Calculated properties

[SCAN+rVV10] Cd2Zn2S3Se in R3m, no. 160: volume of the conventional unit cell (hexagonal axes) = 547.9 Å³, number of atoms in the cell = 24
[rev-vdW-DF2] tungsten nitride (WN) in P63mc, no. 186: volume of the conventional unit cell = 46.73 Å³, number of formula units Z = 2
[PET-OMat-S (machine-learned potential)] tantalum niobium palladium silicide (TaNb3Pd2Si4) in Cm, no. 8: volume of the conventional unit cell = 309.7 Å³, number of atoms in the cell = 20, volume per atom = 15.49 Å³
[r2SCAN] Mn12P23S in P1: volume of the conventional unit cell = 490.7 Å³, number of formula units Z = 1
[rev-vdW-DF2] CsIBr2 in P63/mmc, no. 194: volume of the conventional unit cell = 487.9 Å³, number of atoms in the cell = 8
[r²SCAN+D3(BJ)] C6Br3Cl3 in C2/c, no. 15: volume of the conventional unit cell (48 atoms) = 985.9 Å³
[r²SCAN+U+rVV10] BaCoTeO6 in P312: volume of the conventional unit cell = 128.1 Å³, number of formula units Z = 1
[SevenNet-0 (machine-learned potential)] GeSiCSn in Pmm2, no. 25 (remark: doubtful: it relaxed to a cell whose proportions differ from the given one's by over 8%): volume of the conventional unit cell = 71.58 Å³, number of formula units Z = 1
[SevenNet-l3i5 (machine-learned potential)] magnesium cadmium tin selenide (Mg2CdSnSe4) in Pmm2, no. 25: volume of the conventional unit cell = 187.4 Å³, number of formula units Z = 1, volume per atom = 23.43 Å³
[SevenNet-0 (machine-learned potential)] GaBSb2 in C2/m, no. 12: volume of the conventional unit cell (8 atoms) = 163.8 Å³, volume per atom = 20.48 Å³
[r²SCAN+rVV10] Ta2WVS8 in P3m1: volume of the conventional unit cell = 225.9 Å³, number of atoms in the cell = 12
[BEEF-vdW] Ti-Pt compound Ti5Pt3 in Cmmm, no. 65: volume of the conventional unit cell = 257.2 Å³, number of formula units Z = 2
[PBE] Tb-Ni-Ga compound TbNiGa4 in Cmcm, no. 63: volume of the conventional unit cell = 415.9 Å³, number of formula units Z = 4
[r2SCAN] magnesium cadmium zinc oxide (MgCdZnO3) in P3m1, no. 156: volume of the conventional unit cell (6 atoms) = 79.56 Å³, volume per atom = 13.26 Å³
[LDA] Al2CS in P-4m2, no. 115: volume of the conventional unit cell = 59.14 Å³, number of atoms in the cell = 4
[r²SCAN+D4] InB3N4 in P-43m, no. 215: volume of the conventional unit cell = 64.16 Å³, number of atoms in the cell = 8
[PBEsol] titanium rhenium tin sulfide (TiReSn2S8) in C2/m, no. 12: volume of the conventional unit cell (24 atoms) = 517.3 Å³
[SevenNet-0 (machine-learned potential)] cobalt nickel silicide (CoNi3Si2) in Pmc21, no. 26: volume of the conventional unit cell = 130.8 Å³, number of formula units Z = 2, volume per atom = 10.90 Å³
[PET-OMat-S (machine-learned potential)] monoclinic ZrO2: volume of the conventional unit cell = 144.5 Å³, number of atoms in the cell = 12
[bond-order (force field)] Cd4Te3Se in P-43m, no. 215: volume of the conventional unit cell = 258.5 Å³, number of formula units Z = 1
[vdW-DF2] Ir-In compound IrIn2 in C2/m, no. 12: volume of the conventional unit cell = 287.7 Å³, number of atoms in the cell = 12
[r2SCAN] KNi2S3 in Cmcm: volume of the conventional unit cell (24 atoms) = 506.9 Å³
[PBE] RuSi2BP5 in P1, no. 1: volume of the conventional unit cell = 138.9 Å³, number of formula units Z = 1, volume per atom = 15.43 Å³
[r2SCAN] Ba-Pt-Cu compound Ba2Pt3Cu in R-3m, no. 166: volume of the conventional unit cell (hexagonal axes) = 376.8 Å³, number of atoms in the cell = 18
[TM] Be4Te3O in Amm2, no. 38: volume of the conventional unit cell = 294.2 Å³, number of atoms in the cell = 16
[LDA] Li3Al2GaO6 in Cm: volume of the conventional unit cell (24 atoms) = 243.2 Å³
[EAM (force field)] omega-Ti: volume of the conventional unit cell = 52.47 Å³, number of atoms in the cell = 3
[r2SCAN] Ca2ZnSn in Amm2: volume of the conventional unit cell (8 atoms) = 229.0 Å³
[MACE-MPA-0+D3(BJ) (machine-learned potential)] chalcopyrite LiInTe2: volume of the conventional unit cell (Z = 4) = 505.7 Å³
[r²SCAN+U] FrMn2F6 in Fd-3m: volume of the conventional unit cell = 1200 Å³, number of atoms in the cell = 72
[r2SCAN] zinc gallium aluminum selenide (Zn3GaAlSe6) in R3m, no. 160: volume of the conventional unit cell (hexagonal axes) = 752.7 Å³, number of formula units Z = 3, volume per atom = 22.81 Å³
[r2SCAN] Cs4BeBi2 in R-3m: volume of the conventional unit cell (hexagonal axes) = 1116 Å³, number of formula units Z = 3, volume per atom = 53.14 Å³